Computed values

At the r2SCAN level, Co1 In1 Ni1 Sc1 in F$\bar{4}$3m, #216 shows an energy above hull of 23 meV/atom, a cohesive energy of 4.32 eV/atom, a states at Fermi level of 0.36 per eV per atom, an unenhanced Sommerfeld coefficient of 3.44 mJ/(mol K²) and a density of 7.55 g/cm³.
According to r2SCAN+rVV10, Ba5SrBi4 in C2/m has an energy above hull of 75 meV/atom, a cohesive energy of 3.42 eV/atom, a states at Fermi level of 0.07 per eV per atom, an unenhanced Sommerfeld coefficient of 1.6 mJ/(mol K²), a density of 5.90 g/cm³ and a formation energy with spin-orbit coupling of -1.080 eV/atom.
According to r2SCAN, N1 Sb2 Sc4 in I4/mmm, #139 has an energy above hull of 55 meV/atom, a cohesive energy of 5.00 eV/atom, a states at Fermi level of 0.76 per eV per atom, an unenhanced Sommerfeld coefficient of 12.53 mJ/(mol K²), a density of 5.16 g/cm³ and a formation energy with spin-orbit coupling of -1.283 eV/atom.
At the r2SCAN level, ScZrV2Sb2 in I4mm shows an energy above hull of 32 meV/atom, a cohesive energy of 4.66 eV/atom, a states at Fermi level of 0.42 per eV per atom, an unenhanced Sommerfeld coefficient of 6.00 mJ/(mol K²), a density of 6.66 g/cm³ and a formation energy with spin-orbit coupling of -0.631 eV/atom.
According to r2SCAN+rVV10, RbRhIrSb2 in I-4m2 has an energy above hull of 5 meV/atom, a cohesive energy of 4.41 eV/atom, a states at Fermi level of 0.30 per eV per atom, an unenhanced Sommerfeld coefficient of 3.50 mJ/(mol K²), a density of 8.02 g/cm³ and a formation energy with spin-orbit coupling of -0.430 eV/atom.
According to r2SCAN, Ce2 Ni3 Os1 in R$\bar{3}$m, #166 has an energy above hull of 3 meV/atom, a cohesive energy of 5.33 eV/atom, a states at Fermi level of 1.09 per eV per atom, an unenhanced Sommerfeld coefficient of 15.42 mJ/(mol K²), a density of 11.36 g/cm³ and a formation energy with spin-orbit coupling of -0.324 eV/atom.
According to r2SCAN, MnNi2Cu in P4/mmm has an energy above hull of 41 meV/atom, a cohesive energy of 4.24 eV/atom, a states at Fermi level of 0.72 per eV per atom, an unenhanced Sommerfeld coefficient of 6.76 mJ/(mol K²) and a density of 8.56 g/cm³.
At the r2SCAN level, Am1 Cu1 Ra1 S3 in Cmcm, #63 shows an energy above hull of 0.0 meV/atom, a cohesive energy of 4.50 eV/atom, a states at Fermi level of 0.44 per eV per atom, an unenhanced Sommerfeld coefficient of 6.24 mJ/(mol K²), a density of 7.02 g/cm³ and a formation energy with spin-orbit coupling of -1.772 eV/atom.
At the r2SCAN level, Pd9 Sn2 Ti1 in P4/mmm, #123 shows an energy above hull of 0.0 meV/atom, a cohesive energy of 4.56 eV/atom, a states at Fermi level of 0.20 per eV per atom, an unenhanced Sommerfeld coefficient of 5.6 mJ/(mol K²), a density of 11.03 g/cm³ and a formation energy with spin-orbit coupling of -0.551 eV/atom.
According to r2SCAN, La2 Pd4 Sn3 in Cmce, #64 has an energy above hull of 42 meV/atom, a cohesive energy of 4.62 eV/atom, a states at Fermi level of 0.35 per eV per atom, an unenhanced Sommerfeld coefficient of 7.47 mJ/(mol K²), a density of 8.98 g/cm³ and a formation energy with spin-orbit coupling of -0.833 eV/atom.
At the r2SCAN level, NbPd2Pt2 in C2/m shows an energy above hull of 65 meV/atom, a cohesive energy of 5.69 eV/atom, a states at Fermi level of 0.71 per eV per atom, an unenhanced Sommerfeld coefficient of 8.35 mJ/(mol K²), a density of 14.99 g/cm³ and a formation energy with spin-orbit coupling of -0.487 eV/atom.
According to r2SCAN, Ga1 La1 Pd1 in P$\bar{6}$2m, #189 has an energy above hull of 16 meV/atom, a cohesive energy of 4.50 eV/atom, a states at Fermi level of 0.71 per eV per atom, an unenhanced Sommerfeld coefficient of 5.04 mJ/(mol K²) and a density of 8.04 g/cm³.